According to r²SCAN+rVV10 shifted to the HSE06 gap, CrZn2K2Se4 in C2/m has an E_onset (direct absorption, α = 1/μm) of 3.77 eV, a calculated E_onset − E_g of 0.74 eV, an E_onset (direct absorption, α = 10/μm) of 4.24 eV, a coefficient of direct absorption for 589 nm light of 0.00 per μm and a η_max of an ideal 0.5 μm thick solar cell (direct transitions only) of 0.8 %.

According to r²SCAN shifted to the HSE06 gap, AlBiTeO6 in P312 has an E_onset (direct absorption, α = 1/μm) of 4.05 eV, a calculated E_onset − E_g of 0.17 eV, an E_onset (direct absorption, α = 10/μm) of 4.53 eV, a coefficient of direct absorption for 589 nm light of 0.00 per μm and a η_max of an ideal 0.5 μm thick solar cell (direct transitions only) of 0.0 %.

According to r²SCAN shifted to the HSE06 gap, HgPbCs2O4 in C2 has an E_onset (direct absorption, α = 1/μm) of 2.77 eV, a calculated E_onset − E_g of 0.15 eV, an E_onset (direct absorption, α = 10/μm) of 3.36 eV, a coefficient of direct absorption for 589 nm light of 0.00 per μm and a η_max of an ideal 0.5 μm thick solar cell (direct transitions only) of 6.9 %.

At the r²SCAN shifted to the HSE06 gap level, SmK3F6 in P21/c (remark: 4f levels left out) shows an E_onset (direct absorption, α = 1/μm) of 8.67 eV, a calculated E_onset − E_g of 0.05 eV, an E_onset (direct absorption, α = 10/μm) of 9.47 eV, a coefficient of direct absorption for 589 nm light of 0.00 per μm and a η_max of an ideal 0.5 μm thick solar cell (direct transitions only) of 0.0 %.

According to r²SCAN+rVV10 shifted to the HSE06 gap, ordered PbI0.75Br1.25 in P3m1 has an E_onset (direct absorption, α = 1/μm) of 3.49 eV, a calculated E_onset − E_g of 0.48 eV, an E_onset (direct absorption, α = 10/μm) of 3.94 eV, a coefficient of direct absorption for 589 nm light of 0.00 per μm and a η_max of an ideal 0.5 μm thick solar cell (direct transitions only) of 1.7 %.

At the r²SCAN shifted to the HSE06 gap level, Zr4O5N2 in I4cm shows an E_onset (direct absorption, α = 1/μm) of 4.07 eV, a calculated E_onset − E_g of 0.48 eV, an E_onset (direct absorption, α = 10/μm) of 4.43 eV, a coefficient of direct absorption for 589 nm light of 0.00 per μm and a η_max of an ideal 0.5 μm thick solar cell (direct transitions only) of 0.0 %.

At the r²SCAN shifted to the HSE06 gap + spin-orbit coupling level, KCaI3 in Cmcm shows an E_onset (direct absorption, α = 1/μm) of 4.74 eV, a calculated E_onset − E_g of 0.40 eV, an E_onset (direct absorption, α = 10/μm) of 5.42 eV, a coefficient of direct absorption for 589 nm light of 0.00 per μm and a η_max of an ideal 0.5 μm thick solar cell (direct transitions only) of 0.0 %.

At the r²SCAN+U shifted to the HSE06 gap level, RuMnLi3O6 in C2 shows an E_onset (direct absorption, α = 1/μm) of 3.09 eV, a calculated E_onset − E_g of 0.50 eV, an E_onset (direct absorption, α = 10/μm) of 3.18 eV, a coefficient of direct absorption for 589 nm light of 0.00 per μm and a η_max of an ideal 0.5 μm thick solar cell (direct transitions only) of 3.0 %.

According to r²SCAN shifted to the HSE06 gap, ZrMgLi2O4 in I-4m2 has an E_onset (direct absorption, α = 1/μm) of 6.03 eV, a calculated E_onset − E_g of 1.32 eV, an E_onset (direct absorption, α = 10/μm) of 6.51 eV, a coefficient of direct absorption for 589 nm light of 0.00 per μm and a η_max of an ideal 0.5 μm thick solar cell (direct transitions only) of 0.0 %.

At the r²SCAN+rVV10 shifted to the HSE06 gap level, GdCl4 in C2/m shows an E_onset (direct absorption, α = 1/μm) of 4.77 eV, a calculated E_onset − E_g of 0.09 eV, an E_onset (direct absorption, α = 10/μm) of 5.86 eV, a coefficient of direct absorption for 589 nm light of 0.00 per μm and a η_max of an ideal 0.5 μm thick solar cell (direct transitions only) of 0.0 %.

At the r²SCAN shifted to the HSE06 gap level, Sc3RbO5 in Pnma shows an E_onset (direct absorption, α = 1/μm) of 6.11 eV, a calculated E_onset − E_g of 0.49 eV, an E_onset (direct absorption, α = 10/μm) of 6.39 eV, a coefficient of direct absorption for 589 nm light of 0.00 per μm and a η_max of an ideal 0.5 μm thick solar cell (direct transitions only) of 0.0 %.

According to r²SCAN shifted to the HSE06 gap, In4Ba3O9 in R32 has an E_onset (direct absorption, α = 1/μm) of 3.50 eV, a calculated E_onset − E_g of 0.42 eV, an E_onset (direct absorption, α = 10/μm) of 4.25 eV, a coefficient of direct absorption for 589 nm light of 0.00 per μm and a η_max of an ideal 0.5 μm thick solar cell (direct transitions only) of 1.3 %.

At the r²SCAN shifted to the HSE06 gap + spin-orbit coupling level, NaBiGe2Cl8 in P-1 shows an E_onset (direct absorption, α = 1/μm) of 2.88 eV, a calculated E_onset − E_g of 0.26 eV, an E_onset (direct absorption, α = 10/μm) of 2.91 eV, a coefficient of direct absorption for 589 nm light of 0.00 per μm and a η_max of an ideal 0.5 μm thick solar cell (direct transitions only) of 5.4 %.

At the r²SCAN shifted to the HSE06 gap level, Tl2Pb2NpO6 in C2/m shows an E_onset (direct absorption, α = 1/μm) of 3.48 eV, a calculated E_onset − E_g of 0.62 eV, an E_onset (direct absorption, α = 10/μm) of 3.80 eV, a coefficient of direct absorption for 589 nm light of 0.00 per μm and a η_max of an ideal 0.5 μm thick solar cell (direct transitions only) of 2.4 %.

According to r²SCAN+U shifted to the HSE06 gap, Mn2Li3O5 in P-1 has an E_onset (direct absorption, α = 1/μm) of 2.90 eV, a calculated E_onset − E_g of 0.15 eV, an E_onset (direct absorption, α = 10/μm) of 4.16 eV, a coefficient of direct absorption for 589 nm light of 0.00 per μm and a η_max of an ideal 0.5 μm thick solar cell (direct transitions only) of 5.3 %.

At the r²SCAN+U+rVV10 shifted to the HSE06 gap level, NiRe2O8 in C2/m shows an E_onset (direct absorption, α = 1/μm) of 4.97 eV, a calculated E_onset − E_g of 0.28 eV, an E_onset (direct absorption, α = 10/μm) of 5.20 eV, a coefficient of direct absorption for 589 nm light of 0.00 per μm and a η_max of an ideal 0.5 μm thick solar cell (direct transitions only) of 0.0 %.